At the r²SCAN+U level, Ba3NiSn2O9 (space group #164) shows an average atomic basin volume of barium from Bader analysis of 21.0 Å3, an average atomic basin volume of nickel from Bader analysis of 7.6 Å3, an average atomic basin volume of tin from Bader analysis of 9.5 Å3 and an average atomic basin volume of oxygen from Bader analysis of 12.5 Å3. According to DFT-r2SCAN, Zr3MnGa3 (space group #12) has an average atomic basin volume of zirconium from Bader analysis of 16.5 Å3, an average atomic basin volume of manganese from Bader analysis of 15.8 Å3 and an average atomic basin volume of gallium from Bader analysis of 21.5 Å3.